Simulation summary

Q: What does r2SCAN+rVV10 give for a-SiMgOxNy (Si:Mg = 87:13, O:N = 20:80) (remark: a learned potential made the glass)?
A: The Cahill-Pohl minimum thermal conductivity at 300 K is 1.5 W/(m·K), the Cahill-Pohl minimum thermal conductivity at high temperature is 2.2 W/(m·K), the longitudinal wave velocity is 9.27 km/s and the transverse sound speed cT is 5.37 km/s.

Q: What does r2SCAN+rVV10 give for a-Al0.38La0.32Hf0.3O1.65 (remark: a learned potential made the glass)?
A: The Cahill-Pohl minimum thermal conductivity at 300 K is 0.91 W/(m·K), the Cahill-Pohl minimum thermal conductivity at high temperature is 1.0 W/(m·K), the longitudinal wave velocity is 5.10 km/s and the transverse sound speed cT is 2.59 km/s.